{"formula": "B2 RhIn", "xc": "DFT (LDA)", "volume of the conventional unit cell (2 atoms) [Å³]": 31.65}
{"formula": "BaCa2As2", "sg": "P-3m1", "xc": "r2SCAN+rVV10", "unit cell volume [Å³]": 162.5, "number of atoms in the cell": 5, "volume per atom [Å³]": 32.50}
{"formula": "cubic RbGeI₃", "xc": "PET-OMat-S (machine-learned potential)", "volume of the conventional unit cell [Å³]": 213.5, "number of atoms in the cell": 5}
{"formula": "ordered Mg₀.₅Hg₀.₅S", "sg": "Pmc2₁", "xc": "DFT (r2SCAN)", "volume of the unit cell [Å³]": 194.2, "number of atoms in the cell": 8}